DFT results

With GGA-PBEsol, we obtain for InCu₂Sn₄ [#166] a softest optical mode frequency at q = 0 (negative if unstable) of 54.12 cm⁻¹.
With GGA-PBEsol, we obtain for ordered Sc₀.₅In₀.₅N [#156] (12 GPa) a softest optical mode frequency at q = 0 (negative if unstable) of 167.2 cm⁻¹, an average lattice thermal conductivity at 300 K of 41.71 W m⁻¹ K⁻¹, a κL perpendicular to c at 300 K of 36.65 W m⁻¹ K⁻¹, a c-axis lattice thermal conductivity at 300 K of 51.84 W m⁻¹ K⁻¹ and a Tr(κL)/3 at 300 K with zero isotopic mass variance of 41.80 W m⁻¹ K⁻¹.
Calculations on Zr₂VFe₃ [#166] (12 GPa) with r²SCAN (remark: doubtful) yield a softest optical mode frequency at q = 0 (negative if unstable) of 169.0 cm⁻¹.
Calculations on MoPt₂Al [#123] with MACE-MPA-0 (machine-learned potential) yield a softest optical mode frequency at q = 0 (negative if unstable) of 79.82 cm⁻¹.
With HSE, we obtain for RbBiCl3F [Cm] a softest optical mode frequency at q = 0 (negative if unstable) of 32.27 cm⁻¹.
With HSE, we obtain for Cd₂ScBiO₆ [#146] a softest optical mode frequency at q = 0 (negative if unstable) of 91.28 cm⁻¹.
Calculations on Ti3Te2 [I4/mmm] (on the lattice of Hf3Te2) with r2SCAN+D3(BJ) yield a softest optical mode frequency at q = 0 (negative if unstable) of 51.00 cm⁻¹.
With GGA-PBEsol, we obtain for FeSi-type RuSi [#198] (uniaxial strain ∥ [110]: -0.5%) a softest optical mode frequency at q = 0 (negative if unstable) of 163.7 cm⁻¹.
With r²SCAN, we obtain for Mo₂Sn₃Pb [#42] a softest optical mode frequency at q = 0 (negative if unstable) of 83.34 cm⁻¹.
With DFT-LDA, we obtain for chalcopyrite CdSnAs₂ [#122] (-1.5% equibiaxial strain in (100)) a softest optical mode frequency at q = 0 (negative if unstable) of 38.86 cm⁻¹.
Calculations on Mg₂C₃ [#58] with r²SCAN yield a softest optical mode frequency at q = 0 (negative if unstable) of 109.6 cm⁻¹, an orientationally averaged electronic relative permittivity εr,∞ of 5.148 and a mean long-wavelength refractive index of 2.269.
Calculations on Mg3CuGa2Al3 [P-62m] with SevenNet-0 (machine-learned potential) yield a softest optical mode frequency at q = 0 (negative if unstable) of 83.76 cm⁻¹.
With GGA-PBEsol, we obtain for Ca₄Ni [#221] a softest optical mode frequency at q = 0 (negative if unstable) of 73.33 cm⁻¹, an electron-phonon coupling parameter of 0.121 and a mean free path of electrons at 300 K of 19.40 nm.
With r²SCAN, we obtain for Na₃Ag₂AuF₆ [#12] (+0.8% equibiaxial strain in (001)) a softest optical mode frequency at q = 0 (negative if unstable) of 38.45 cm⁻¹, an orientationally averaged electronic relative permittivity εr,∞ of 3.175 and a mean long-wavelength refractive index of 1.782.
Calculations on Cd5STe4 [I-4m2] with r²SCAN yield a softest optical mode frequency at q = 0 (negative if unstable) of 29.84 cm⁻¹, an average lattice thermal conductivity at 300 K of 3.845 W m⁻¹ K⁻¹, a κL perpendicular to c at 300 K of 4.207 W m⁻¹ K⁻¹ and a Tr(κL)/3 at 300 K with zero isotopic mass variance of 3.895 W m⁻¹ K⁻¹.
With MACE-MPA-0+D3(BJ) (machine-learned potential), we obtain for ordered ScIn₀.₅Ga₀.₅O₃ [#164] a softest optical mode frequency at q = 0 (negative if unstable) of 46.35 cm⁻¹.